Simulation summary

| compound | space group | method | result |
|---|---|---|---|
| BiAl2Se4 | P4/nnc | r2SCAN+rVV10 | conventional cell volume 755.7 Å³; number of atoms in the cell 28 |
| BaSrCa2Pd | P4/mmm | r²SCAN | unit-cell volume (5 atoms) 211.9 Å³ |
| Ba2Se2S | P-1 | TM | volume of the unit cell 161.6 Å³; number of formula units Z 1; volume per atom 32.33 Å³ |
| NiBe | Pm-3m | r²SCAN | unit cell volume 17.34 Å³; number of formula units Z 1 |
| SnGe2Si5 | Amm2 | PBEsol | cell volume 357.3 Å³; number of formula units Z 2 |
| MgZnCo4S8 | F-43m | HSE06 | unit-cell volume 901.6 Å³; number of formula units Z 4 |
| WRuIr2O8 | Cmm2 | PET-MAD-S 1.6 (machine-learned potential) | unit cell volume 259.7 Å³; number of atoms in the cell 24 |
| Ba15CrP48 | P1 | r2SCAN+rVV10 | volume of the conventional unit cell 1580 Å³; number of atoms in the cell 64; volume per atom 24.69 Å³ |
| NBT | Fm-3m | PBEsol | cell volume V (40 atoms) 456.3 Å³ |
| SrOs2O6 | P63/mcm | r²SCAN | conventional cell volume 254.2 Å³; number of formula units Z 2 |
| Ga2Al3As4Sb | R3m | PBE | unit cell volume (hexagonal axes) 745.0 Å³; number of formula units Z 3 |
| ZrSnPtS6 | P3m1 | HSE06+D3(BJ) | volume of the conventional unit cell (9 atoms) 180.2 Å³ |